Calculated properties

1. LaMgPd4 (F-43m): r²SCAN bare Drude plasma energy 3.82 eV, lowest plasmon energy ħω_pl 9.07 eV, fraction of incident sunlight absorbed by an opaque specimen 42 %, visible transmittance T_vis at a film thickness of 10 nm 23 %, avg. Im ε_inter for λ from 800 to 2500 nm 37
2. Mn2SrP2 (I4/mmm): r2SCAN shifted to the HSE06 gap calculated absorption edge offset above Eg 0.23 eV, direct absorption edge (α = 10 μm⁻¹) 1.66 eV, α_dir(589 nm) 20 per μm, ideal solar cell efficiency for a 0.5 μm thick absorber with direct absorption only 25.6 %
3. CuAu-ordered GaP0.5As0.5, +1% (001) biaxial strain: GW (G₀W₀@PBE) calculated min. direct gap 1.502 eV; vs measured: GaP0.5As0.5 (alloy, F-43m): smallest direct gap = 2.04 eV (polycrystal, 1e+17 carriers per cm³, 300 K, electroreflectance)
4. Sn2Ag2LaSr (P-3m1), using the SrLaAg2Ge2 cell parameters: HSE (remark: doubtful: it relaxed to a cell whose proportions differ from the given one's by over 8%) mean density of states in a window of roughly ±0.2 eV centred on EF 0.465 states/eV per atom
5. HgEuCsSe3 (Cmcm): HSE calculated E_gap 0.33 eV
6. MnThPo3 (Cmcm): r2SCAN+rVV10 net magnetic moment μ 0.00 μ_B/atom
7. tetragonal strontium titanate (I4/mcm), Cl on the O site, 4a (0, 0, 0.25), allowed μi giving the lowest defect ΔHf: r2SCAN with HSE06 band edges (remark: further charges may be stable; By its imaginary polar vibration the perfect crystal would distort at 0 K, and these numbers are for the undistorted form) charge-state 0 formation energy (EF at the VB maximum) 2.64 eV
8. ZrSc5 (Amm2): r²SCAN shortest Sc–Zr bond length 3.22 Å, first-neighbor distance r(Sc–Sc) 3.23 Å
9. Ca2ZnAl6 (C2/m): r²SCAN Bader volume averaged over Ca sites 14.5 Å3, Bader volume averaged over Zn sites 23.9 Å3, Bader volume averaged over Al sites 21.1 Å3
10. Sc7Sb2Te2 (Imm2): r²SCAN Sc 3d partial density of states at the Fermi level per eV per Sc atom 0.92, Sb 5s partial density of states at the Fermi level per eV per Sb atom 0.011, Sb 5p partial density of states at the Fermi level per eV per Sb atom 0.051, Te 5s partial density of states at the Fermi level per eV per Te atom 0.008, Te 5p partial density of states at the Fermi level per eV per Te atom 0.055
11. Cu4Ba3P4 (P-3m1): r²SCAN R(450 nm) 33 %, R(550 nm) 29 %, R(633 nm) 31 %, R(650 nm) 30 %
12. sulvanite-type copper tantalum telluride: HSE06 + SOC intrinsic σ/τ at 900 K 0.00061 ×10¹⁸ per Ω m s
13. Cs2TlF6 (Fm-3m): r²SCAN mass density 5.03 g cm⁻³, energy relative to competing phases 72 meV/atom, cohesive energy 3.17 eV atom⁻¹, N(EF) 0.83 per eV per atom
14. GaCuTeSe (Cc), vacant Te site: DD-RSH-CAM (remark: further charges may be stable) (2+/0) thermodynamic transition level above the valence band edge 0.19 eV, (2+/0) thermodynamic transition level below the conduction band edge 1.57 eV, (0/2−) thermodynamic transition level above the valence band edge 1.21 eV, (0/2−) thermodynamic transition level below the conduction band edge 0.55 eV
15. InBaAs (Pnma): r2SCAN+rVV10 atomic volume 31.6 A^3/atom
16. CsCdZn3Ga3Al2Te3Se9 (P1): r2SCAN+rVV10 formation energy from the elements -0.83 eV atom⁻¹